tetragonal Cd4SbAsCl2 (space group #82); optB88-vdW; computed Eg (direct): 0.511 eV